Computed values

LaYInZn (F-43m) / HSE06 / K0 55 GPa
monoclinic Cd5O6Sr (C2/m) / MACE-MPA-0+D3(BJ) (machine-learned potential) / K0 115 GPa
La3Al2CrO9 (P-3m1) / r2SCAN+U / K0 209 GPa
orthorhombic La3Mg2Zn9 (Immm) / r2SCAN / K0 63 GPa
Zn2GaAl (Pmma) / r2SCAN / K0 82 GPa
kröhnkite-type Na2Fe(SO4)2·2H2O / r2SCAN+U / K0 46 GPa
monoclinic Bi4Li6LuY (C2/m) / PBEsol / K0 42 GPa
monoclinic NiP2Se6 (C2) / r2SCAN+rVV10 / K0 26 GPa
monoclinic Fe5Ga2Mn5 (C2/m) / r2SCAN / K0 118 GPa
monoclinic C14H14O7Zn (P2_1) / r2SCAN+rVV10 / K0 20 GPa
MgTi3Co4 (R-3m) / r2SCAN / K0 145 GPa
orthorhombic Br3Cs4Cu (Cmmm) / PBEsol / K0 11 GPa
tetragonal AgRuSi2Sr2 (P-4m2) / PBEsol / K0 28 GPa
rhombohedral Co3LaSi7 (R-3c) / r2SCAN / K0 151 GPa
MgTaPd6 (P4/mmm) / r2SCAN / K0 180 GPa
orthorhombic B4DyMo (Pbam) / r2SCAN / K0 224 GPa